| crystal | method | mean surface energy of the equilibrium shape, from slabs that a learned potential relaxed and DFT didn't [J/m²] | share of the equilibrium shape on its main form of face, from slabs that a learned potential relaxed and DFT didn't [%] | flatness of the equilibrium shape, from slabs that a learned potential relaxed and DFT didn't | elongation of the equilibrium shape, from slabs that a learned potential relaxed and DFT didn't | sphericity of the equilibrium shape, from slabs that a learned potential relaxed and DFT didn't |
|---|---|---|---|---|---|---|
| stannite ZnCu2SiTe4 | a learned potential, on slabs that it relaxed and DFT didn't | 0.54 | 34 | 1.2 | 1 | 0.951 |